Simulation summary

We ran r2SCAN meta-GGA on Y3Sc2Si3 (P63/mcm) and found that its total magnetic moment is 0.00 μB per formula unit.
We ran r2SCAN meta-GGA on Fe2Cu4PtNi (Amm2) (remark: another spin order may be lower) and found that its total magnetic moment is 7.33 μB per formula unit.
When TlSrPbTaO6 (P2_1) is calculated with r2SCAN meta-GGA, the total magnetic moment is 0.00 μB per formula unit.
When CsRbAu2I6 (I-4m2) is calculated with r2SCAN+rVV10, the total magnetic moment is 0.00 μB per formula unit.
When AgZn7 (Fm-3m) is calculated with r2SCAN meta-GGA, the total magnetic moment is 0.00 μB per formula unit.
We ran r2SCAN+rVV10 on Ta2MoSe2S4 (P3m1) and found that its total magnetic moment is 1.32 μB per formula unit.
When GdTaVO6 (P21) is calculated with r2SCAN meta-GGA, the total magnetic moment is 0.00 μB per formula unit.
When BiCdO2(IO3) (Aem2) is calculated with r2SCAN+D4, the total magnetic moment is 0.00 μB per formula unit.